crystal & symmetry & functional & remark & result & observed \\
\hline
RbK2CrF8 & P2/m, monoclinic & r2SCAN+U & - & energy above hull 24 meV/atom; density 3.12 g/cm³ & - \\
Fe$_{5}$O$_{3}$F$_{7}$ & No. 1 & r2SCAN+U & - & energy above hull 36 meV/atom; density 4.44 g/cm³ & - \\
LiTlNpBr$_{5}$ & No. 15 & r2SCAN+U & - & energy above hull 51 meV/atom; density 4.91 g/cm³ & - \\
BaCaNiF6 & P-31c & r2SCAN+U & - & energy above hull 75 meV/atom; density 3.84 g/cm³ & - \\
Ba$_{2}$NF & No. 164 & r2SCAN & - & energy above hull 0.0 meV/atom; cohesive energy 4.40 eV/atom; density 5.75 g/cm³ & - \\
C12H16N2O4 & P21/c & r2SCAN+rVV10 & - & energy above hull 152 meV/atom; cohesive energy 4.77 eV/atom; density 1.50 g/cm³ & - \\
NH$_{4}$Fe$_{3}$(SO$_{4}$)$_{2}$(OH)$_{6}$ & No. 5 & r2SCAN+U+rVV10 & - & energy above hull 2 meV/atom; density 2.99 g/cm³ & NH4Fe3(SO4)2(OH)6 (ammoniojarosite, R-3m): density = 2.94 g/cm³ \\
CsCuICl6 & P1 & r2SCAN+rVV10 & - & energy above hull 72 meV/atom; cohesive energy 2.51 eV/atom; density 3.28 g/cm³; formation energy with spin-orbit coupling -0.932 eV/atom & - \\
Li$_{2}$SnTeO$_{6}$ & No. 34 & r2SCAN & - & energy above hull 0.0 meV/atom; cohesive energy 4.32 eV/atom; density 5.41 g/cm³; formation energy with spin-orbit coupling -1.737 eV/atom & - \\
K2Li2SiO4 & P-1 & r2SCAN & - & energy above hull 0.0 meV/atom; cohesive energy 4.74 eV/atom; density 2.59 g/cm³ & - \\
Cs$_{3}$Ca$_{2}$At$_{2}$Cl$_{5}$ & No. 139 & r2SCAN+rVV10 & - & energy above hull 0.0 meV/atom; density 4.08 g/cm³; formation energy with spin-orbit coupling -2.333 eV/atom & - \\
C$_{12}$H$_{12}$BiCl$_{3}$N$_{2}$ & No. 2 & r2SCAN+rVV10 & - & energy above hull 177 meV/atom; cohesive energy 4.76 eV/atom; density 2.29 g/cm³; formation energy with spin-orbit coupling -0.188 eV/atom & - \\
AcFeIrO$_{6}$ & No. 149 & r2SCAN+U & - & energy above hull 0.0 meV/atom; density 7.53 g/cm³; formation energy with spin-orbit coupling -1.956 eV/atom & - \\
NaCaIrH$_{6}$ & No. 216 & r2SCAN & - & energy above hull 0.0 meV/atom; cohesive energy 3.35 eV/atom; density 4.70 g/cm³; formation energy with spin-orbit coupling -0.647 eV/atom & - \\
ordered Cs$_{2.5}$Rb$_{0.5}$Bi & No. 187 & r2SCAN+rVV10 & - & energy above hull 21 meV/atom; cohesive energy 1.74 eV/atom; density 4.39 g/cm³; formation energy with spin-orbit coupling -0.513 eV/atom & - \\
RbAgTmCl$_{5}$ & No. 15 & r2SCAN+rVV10 & 4f levels left out & energy above hull 44 meV/atom; density 3.86 g/cm³ & - \\
LaMgGeF & No. 129 & r2SCAN & - & energy above hull 4 meV/atom; cohesive energy 4.57 eV/atom; density 5.26 g/cm³ & - \\
RbGe$_{2}$Cl$_{5}$ & No. 63 & r2SCAN+rVV10 & - & energy above hull 53 meV/atom; cohesive energy 3.23 eV/atom; density 3.09 g/cm³ & - \\
Ra$_{3}$Mo$_{2}$O$_{6}$N$_{2}$ & No. 166 & r2SCAN & - & energy above hull 0.0 meV/atom; cohesive energy 5.54 eV/atom; density 6.99 g/cm³; formation energy with spin-orbit coupling -2.289 eV/atom & - \\
RuOF$_{2}$ & No. 14 & r2SCAN & - & energy above hull 55 meV/atom; cohesive energy 4.33 eV/atom; density 5.00 g/cm³ & - \\
elpasolite Cs$_{2}$LiYCl$_{6}$ & - & r2SCAN+rVV10 & - & energy above hull 0.0 meV/atom; cohesive energy 4.08 eV/atom; density 3.40 g/cm³ & density = 3.31 g/cm³ \\
Ca$_{5}$Cu$_{6}$O$_{12}$ & No. 13 & r2SCAN & - & energy above hull 14 meV/atom; cohesive energy 4.79 eV/atom; density 4.58 g/cm³ & - \\
K2LiGeCl5 & Cmc21 & r2SCAN+rVV10 & - & energy above hull 77 meV/atom; cohesive energy 3.33 eV/atom; density 2.37 g/cm³ & - \\
AcPaS$_{4}$ & No. 123 & r2SCAN+rVV10 & - & energy above hull 24 meV/atom; cohesive energy 5.93 eV/atom; density 6.51 g/cm³; formation energy with spin-orbit coupling -2.102 eV/atom & - \\
Li6Te2S & I4/mmm & r2SCAN & - & energy above hull 39 meV/atom; cohesive energy 3.15 eV/atom; density 2.99 g/cm³; formation energy with spin-orbit coupling -1.257 eV/atom & - \\
SrPd$_{2}$F$_{6}$ & No. 12 & r2SCAN+rVV10 & - & energy above hull 137 meV/atom; cohesive energy 4.04 eV/atom; density 4.90 g/cm³ & - \\
TiNbNi14 & P4/mmm & r2SCAN & - & energy above hull 40 meV/atom; cohesive energy 4.91 eV/atom; density 8.96 g/cm³ & - \\
ordered Li$_{2}$Sn$_{0.5}$Ge$_{0.5}$O$_{3}$ & No. 5 & r2SCAN & - & energy above hull 11 meV/atom; cohesive energy 4.63 eV/atom; density 4.74 g/cm³; formation energy with spin-orbit coupling -2.084 eV/atom & - \\
Tl$_{3}$BSe$_{3}$ & No. 11 & r2SCAN+rVV10 & - & energy above hull 0.0 meV/atom; cohesive energy 3.45 eV/atom; density 7.53 g/cm³; formation energy with spin-orbit coupling -0.322 eV/atom & - \\
CeNiPaS$_{4}$ & No. 2 & r2SCAN & - & energy above hull 47 meV/atom; cohesive energy 5.58 eV/atom; density 6.22 g/cm³; formation energy with spin-orbit coupling -1.756 eV/atom & - \\
TlCu2O2 & Imma & r2SCAN & - & energy above hull 0.0 meV/atom; cohesive energy 3.78 eV/atom; density 8.04 g/cm³; formation energy with spin-orbit coupling -0.649 eV/atom & - \\
HgVSbCl$_{6}$ & No. 149 & r2SCAN+U+rVV10 & - & energy above hull 150 meV/atom; density 3.25 g/cm³; formation energy with spin-orbit coupling -0.978 eV/atom & - \\